DFT results

| crystal | symmetry | theory | remark | result |
|---|---|---|---|---|
| tetragonal Hf2Ga | I4/mcm | PET-OMat-S (machine-learned potential) | - | cell volume (12 atoms) 237.9 Å³ |
| A-type La2O3 | - | PET-OMat-S (machine-learned potential) | - | volume of the unit cell (Z = 1) 82.94 Å³ |
| triclinic CsLi11Ta2Sb2S16 | P-1 | r2SCAN+rVV10 | - | cell volume V 1499 Å³; number of formula units Z 2 |
| TiTa2C2 | Immm | SevenNet-0 (machine-learned potential) | - | volume of the conventional unit cell (10 atoms) 127.1 Å³ |
| rhombohedral ScGeSe3 | R-3 | r2SCAN+rVV10 | - | volume of the conventional unit cell (hexagonal axes, Z = 6) 744.9 Å³; volume per atom 24.83 Å³ |
| tetragonal SrPd2Si2 | I4/mmm | rSCAN | - | cell volume (10 atoms) 185.2 Å³ |
| La2FeCoO6 | R-3 | r²SCAN | - | unit cell volume (hexagonal axes) 344.3 Å³; number of formula units Z 3; volume per atom 11.48 Å³ |
| ferroelectric Sn2P2S6 | - | BEEF-vdW | - | volume of the unit cell (20 atoms) 519.4 Å³; volume per atom 25.97 Å³ |
| tetragonal NbO2Br | P4/nmm | r2SCAN+rVV10 | - | conventional cell volume (Z = 2) 164.7 Å³ |
| tetragonal CaAg4In8 | I4/mmm | r²SCAN | - | cell volume V (26 atoms) 589.9 Å³; volume per atom 22.69 Å³ |
| rhombohedral CaB2TiO6 | R-3c | GGA-PBEsol | - | unit cell volume (hexagonal axes, Z = 6) 627.2 Å³ |
| TlIrIO6 | P312 | r²SCAN | - | unit cell volume (Z = 1) 146.9 Å³; volume per atom 16.32 Å³ |
| hexagonal CrS | P63/mmc | GGA-PBEsol | - | volume of the unit cell (Z = 2) 53.20 Å³; volume per atom 13.30 Å³ |
| monoclinic Ba2V4Te3O18 | C2/c | BLYP | it relaxed far from the starting structure | cell volume 1906 Å³; number of atoms in the cell 108 |
| tetragonal Cs3Sn2Sb2Br | I4cm | r2SCAN+rVV10 | - | unit-cell volume 1422 Å³; number of formula units Z 4 |
| rhombohedral In2Al5P3As4 | R3m | r2SCAN+D4 | - | unit cell volume (hexagonal axes, 42 atoms) 970.5 Å³; volume per atom 23.11 Å³ |
| rhombohedral Na3AuC4N4 | R3c | HSE | - | unit cell volume (hexagonal axes, 72 atoms) 1213 Å³ |
| tetragonal Pb3Pa2O8 | I4/mmm | r²SCAN | - | volume of the unit cell 420.9 Å³; number of formula units Z 2 |
| orthorhombic Na8CaPd | Cmcm | revTPSS | - | volume of the unit cell (40 atoms) 1375 Å³; volume per atom 34.38 Å³ |
| chalcopyrite LiGaTe2 | I-42d | HSE06+D3 | - | volume of the unit cell 446.2 Å³; number of formula units Z 4 |
| tetragonal Ca2PtN2 | I4/mmm | r²SCAN | - | cell volume 159.6 Å³; number of atoms in the cell 10; volume per atom 15.96 Å³ |
| hexagonal LuAuSi | P-6m2 | r²SCAN | - | unit cell volume 113.9 Å³; number of formula units Z 2; volume per atom 18.99 Å³ |
| Mn2CrHf2N5 | Cmc21 | r2SCAN+rVV10 | - | unit cell volume 459.6 Å³; number of atoms in the cell 40 |
| kesterite Cu2ZnGeS4 | I-4 | PET-OMat-S (machine-learned potential) | - | unit-cell volume 304.7 Å³; number of formula units Z 2 |
| rhombohedral ZnReO3 | R-3 | r2SCAN+rVV10 | - | unit cell volume (hexagonal axes) 306.3 Å³; number of atoms in the cell 30; volume per atom 10.21 Å³ |
| Rh5B4 | P63/mmc | PET-OMat-S (machine-learned potential) | - | unit cell volume 196.6 Å³; number of formula units Z 2; volume per atom 10.92 Å³ |
| monoclinic Ba2Zn | C2/m | WC | - | unit cell volume 215.7 Å³; number of formula units Z 2 |
| rhombohedral CaZrN2 | R-3m | HISS | - | cell volume V (hexagonal axes, 12 atoms) 157.3 Å³ |
| hexagonal ZrNi2Cu3 | P6/mmm | SOGGA | - | unit-cell volume 76.96 Å³; number of atoms in the cell 6 |
| rhombohedral RbTa(PO4)2 | R-3 | r²SCAN | - | cell volume V (hexagonal axes) 559.1 Å³; number of formula units Z 3 |
| monoclinic TaNb3W4Mo4 | Cm | GGA-PBE | - | unit cell volume 398.3 Å³; number of formula units Z 2 |
| Mg4Hg6Te5S3Se2 | C2 | GGA-PBEsol | - | volume of the conventional unit cell 1183 Å³; number of formula units Z 2; volume per atom 29.58 Å³ |